Formula	Space group	Functional	States at the Fermi level [per eV per atom]
Pd2PtAu	R3m	r²SCAN	1.12